DFT results

Formula  Space group  System  Method  Remark  Result
AuNCO  Cmcm  -  G0W0+BSE  -  EB of the lowest-lying direct exciton 0.813 eV
vertical Sb2Te2Se/In2Se3-tet heterostructure of monolayers  -  -  r²SCAN+rVV10 with HSE06 band edges  -  CBO (Sb2Te2Se − In2Se3-tet) -0.547 eV
Cs2CaVBr6  R-3m  -  r²SCAN+U+rVV10  -  energy above the convex hull 21 meV atom⁻¹; density 4.16 g/cm³
R3m KNO3(11-20) on Fm-3m GeTe(100)  -  -  r²SCAN+rVV10 with HSE06 band edges  -  VBO (KNO3 − GeTe) -3.47 eV; CBO (KNO3 − GeTe) 1.31 eV
bixbyite indium sesquioxide  -  Ti-C pair (Ti_In–C_O)  r2SCAN  C_O–Ti_In(+7) has rearranged away from the named sites; the host may rearrange around C_O–Ti_In(+7); C_O–Ti_In(+7) may not be converged; the host may rearrange around C_O–Ti_In(+5); C_O–Ti_In(+5) may not be converged  (7+/5+) transition level above the valence band 0.35 eV
Y2In2Se5S  Cm  ε_[001] = -4.5%, uniaxial  HSE06+D3(BJ)  -  calculated band gap 1.34 eV
Ra3SnSi3Se  Cm  neutral Se vacancy, Se-rich  r²SCAN+rVV10  -  energy of formation 4.63 eV
CsBiCr2O8  P-3  -  r2SCAN  -  formation enthalpy -1.84 eV per atom